DFT (LDA) run on orthorhombic Al2As2GaSb (space group Imm2, No. 44) finished: unit cell volume = 289.1 Å³, number of formula units Z = 2, volume per atom = 24.09 Å³
revPBE run on wurtzite-stannite copper cadmium germanium sulfide (space group Pmn21, No. 31) finished: unit cell volume = 335.5 Å³, number of atoms in the cell = 16
hybrid DFT (HSE06) run on orthorhombic CaO4Ti2 (space group Cmcm, No. 63) finished: unit cell volume = 306.3 Å³, number of atoms in the cell = 28
DFT (r2SCAN) run on orthorhombic N5Ni2Th7 (space group Cmmm, No. 65) finished: unit cell volume (Z = 2) = 512.4 Å³